First-principles data

* K3H2F (I4/mmm): r2SCAN cell volume V (12 atoms) 251.2 Å³
* tetragonal ZnPb₄S₅ (I4̄m2): SevenNet-0 (machine-learned potential) cell volume V 641.2 Å³, number of atoms in the cell 20, volume per atom 32.06 Å³